Simulation summary

1. Sc$_5$MgAs$_6$ (C2/m): r2SCAN states at the Fermi level per eV per atom of its element (Sc 3d) 0.13, states at the Fermi level per eV per atom of its element (As 4s) 0.003, states at the Fermi level per eV per atom of its element (As 4p) 0.29
2. rutile NbO$_2$ (P4$_2$/mnm): r2SCAN states at the Fermi level per eV per atom of its element (Nb 4d) 1.24, states at the Fermi level per eV per atom of its element (O 2p) 0.087
3. orthorhombic CuSe: r2SCAN states at the Fermi level per eV per atom of its element (Cu 3d) 0.24, states at the Fermi level per eV per atom of its element (Se 4p) 0.33
4. YSc$_2$MgN (P4/mmm): r2SCAN states at the Fermi level per eV per atom of its element (Y 4d) 1.07, states at the Fermi level per eV per atom of its element (Sc 3d) 1.06, states at the Fermi level per eV per atom of its element (N 2p) 0.023
5. Cu$_2$Au$_3$Zn$_4$ (C2/m): r2SCAN states at the Fermi level per eV per atom of its element (Cu 3d) 0.10, states at the Fermi level per eV per atom of its element (Au 5d) 0.061, states at the Fermi level per eV per atom of its element (Zn 3d) 0.006
6. LaPt$_2$Al (Pnma): r2SCAN states at the Fermi level per eV per atom of its element (La 5d) 0.67, states at the Fermi level per eV per atom of its element (La 4f) 0.095, states at the Fermi level per eV per atom of its element (Pt 5d) 0.20, states at the Fermi level per eV per atom of its element (Al 3p) 0.62
7. Y$_2$PtCu (Pmc2$_1$): r2SCAN states at the Fermi level per eV per atom of its element (Y 4d) 0.81, states at the Fermi level per eV per atom of its element (Pt 5d) 0.11, states at the Fermi level per eV per atom of its element (Cu 3d) 0.056
8. Sr$_2$CuSn$_6$ (Amm2): r2SCAN states at the Fermi level per eV per atom of its element (Sr 4d) 0.37, states at the Fermi level per eV per atom of its element (Cu 3d) 0.078, states at the Fermi level per eV per atom of its element (Sn 5s) 0.038, states at the Fermi level per eV per atom of its element (Sn 5p) 0.35
9. La$_3$FeAl$_3$Si$_2$ (P$\bar{6}$2m): r2SCAN states at the Fermi level per eV per atom of its element (La 5d) 0.34, states at the Fermi level per eV per atom of its element (La 4f) 0.035, states at the Fermi level per eV per atom of its element (Fe 3d) 0.96, states at the Fermi level per eV per atom of its element (Al 3p) 0.10, states at the Fermi level per eV per atom of its element (Si 3p) 0.13
10. TiNbMoAl (P4mm): r2SCAN states at the Fermi level per eV per atom of its element (Ti 3d) 0.39, states at the Fermi level per eV per atom of its element (Nb 4d) 0.59, states at the Fermi level per eV per atom of its element (Mo 4d) 0.24, states at the Fermi level per eV per atom of its element (Al 3p) 0.17
11. Sc$_3$Ni$_2$CuZn$_3$ (P$\bar{6}$2m): r2SCAN states at the Fermi level per eV per atom of its element (Sc 3d) 1.04, states at the Fermi level per eV per atom of its element (Ni 3d) 0.38, states at the Fermi level per eV per atom of its element (Cu 3d) 0.095, states at the Fermi level per eV per atom of its element (Zn 3d) 0.011
12. BaZnBi2 (P4/nmm): r²SCAN+rVV10 states at the Fermi level per eV per atom of its element (Ba 5d) 0.19, states at the Fermi level per eV per atom of its element (Zn 3d) 0.001, states at the Fermi level per eV per atom of its element (Bi 6s) 0.007, states at the Fermi level per eV per atom of its element (Bi 6p) 0.17